{"formula": "Ti3Ir2NiZnAl2", "sg": "Amm2", "xc": "r2SCAN+SOC", "volume of the unit cell [Å³]": 262.0, "number of atoms in the cell": 18, "volume per atom [Å³]": 14.55}
{"formula": "Y2Ge2NH", "sg": "R3m", "xc": "DFT (r2SCAN)", "volume of the unit cell (hexagonal axes, 18 atoms) [Å³]": 319.9, "volume per atom [Å³]": 17.77}
{"formula": "Ge2Si", "sg": "Imm2", "xc": "DFT (PBEsol)", "volume of the unit cell (Z = 4) [Å³]": 270.5}
{"formula": "layered antiperovskite Na4OI2", "xc": "r2SCAN+D4", "volume of the unit cell [Å³]": 339.3, "number of formula units Z": 2, "volume per atom [Å³]": 24.24}
{"formula": "In4As3Sb", "sg": "R3m", "xc": "DFT (r2SCAN)", "volume of the unit cell (hexagonal axes) [Å³]": 723.4, "number of formula units Z": 3, "volume per atom [Å³]": 30.14}
{"formula": "Pd2PSb2Cl", "sg": "P21", "xc": "PET-OMat-S (machine-learned potential)", "volume of the unit cell [Å³]": 252.7, "number of atoms in the cell": 12, "volume per atom [Å³]": 21.06}
{"formula": "AuZn", "sg": "P6_3/mmc", "xc": "MACE-MPA-0 (machine-learned potential)", "volume of the unit cell [Å³]": 76.14, "number of formula units Z": 2}
{"formula": "VPt2Al", "sg": "Fm-3m", "xc": "r2SCAN+rVV10", "volume of the unit cell (16 atoms) [Å³]": 235.0, "volume per atom [Å³]": 14.69}
{"formula": "Co5Ge", "sg": "Cmmm", "xc": "DFT (PBEsol)", "volume of the unit cell (Z = 2) [Å³]": 128.4, "volume per atom [Å³]": 10.70}
{"formula": "Mo2C", "sg": "R-3m", "xc": "DFT (r2SCAN)", "volume of the unit cell (hexagonal axes) [Å³]": 111.3, "number of atoms in the cell": 9}
{"formula": "rhombohedral double perovskite Ba2BiTaO6", "xc": "DFT (PBE)", "volume of the unit cell (hexagonal axes, Z = 3) [Å³]": 484.5}
{"formula": "Pt4Pd5Zn", "sg": "Pmmm", "xc": "DFT (r2SCAN)", "volume of the unit cell (Z = 1) [Å³]": 148.9}
{"formula": "MoRu4Al3", "sg": "Fmmm", "xc": "DFT (r2SCAN)", "volume of the unit cell (Z = 4) [Å³]": 437.2}
{"formula": "Pd6AuPt", "sg": "P4/mmm", "xc": "DFT (PBEsol)", "volume of the unit cell (8 atoms) [Å³]": 119.0}
{"formula": "Cr5WOs2S8", "sg": "P1", "xc": "DFT (r2SCAN)", "volume of the unit cell [Å³]": 228.0, "number of formula units Z": 1}
{"formula": "ErCuPb", "sg": "P6_3mc", "xc": "SevenNet-0 (machine-learned potential)", "volume of the unit cell [Å³]": 134.2, "number of atoms in the cell": 6}